DFT results

GGA-PBEsol predicts that orthorhombic Al<sub>3</sub>CuNiCo (Pmma) (2 + 2 superlattice) has a mean distance from Co to its 8 nearest neighbours of 2.469 Å.